Calculated properties

Q: What does DFT (r2SCAN) give for Mo2SiGe [Cmmm]?
A: The cell volume V is 118.8 Å³ and the number of formula units Z is 2.

Task: estimate the r2SCAN+D3(BJ) result for C₅H₅Cl₃Ti [P2₁/m, monoclinic].
Answer: unit cell volume 394.0 Å³ and number of atoms in the cell 28